DFT results

Compound  Symmetry  Case  Theory  Static permittivity, as AMSET was given it  Polar phonon's effective energy [meV]
BeICl  Immm  temperature: 300, bands: hse06, carriers: holes, doping: 19  phonons at Γ and the response to a field (r2SCAN+rVV10)  4.0  66
YMgCBr  P-3m1  temperature: 300, bands: hse06, carriers: electrons, doping: 19  phonons at Γ and the response to a field (r2SCAN+rVV10)  13.3  43
SiBrCl  P21/m  temperature: 300, carriers: holes, doping: 19  phonons at Γ and the response to a field (r2SCAN+rVV10)  4.2  22
Li2MgH4  Cmmm  temperature: 600, bands: hse06, carriers: holes, doping: 21  phonons at Γ and the response to a field (r2SCAN)  10.1  110
CaMgAsI  P-3m1  temperature: 300, carriers: holes, doping: 19  phonons at Γ and the response to a field (r2SCAN+rVV10)  8.7  31
ScInSe2  R-3m  temperature: 600, bands: hse06, carriers: electrons, doping: 19  phonons at Γ and the response to a field (r2SCAN+rVV10)  40.7  19
ZrSe2S  P2_1/m  temperature: 300, bands: hse06, carriers: electrons, doping: 19  phonons at Γ and the response to a field (r2SCAN+rVV10)  13.1  29
sulvanite-type copper niobium sulfide  P-43m  temperature: 300, bands: hse06, carriers: electrons, doping: 19  phonons at Γ and the response to a field (r2SCAN)  6.4  51
gold monochloride  Cmme  temperature: 300, carriers: holes, doping: 19  phonons at Γ and the response to a field (r2SCAN+rVV10)  5.8  19
Rb3Au3Sb2  R-3m  temperature: 600, carriers: holes, doping: 19  phonons at Γ and the response to a field (r2SCAN+rVV10)  13.5  8
orthorhombic silicon diphosphide  Pbam  temperature: 300, bands: hse06, carriers: holes, doping: 19  phonons at Γ and the response to a field (r2SCAN)  8.2  52
calcium hydride iodide  P4/nmm  -  phonons at Γ and the response to a field (r2SCAN+rVV10)  7.9  32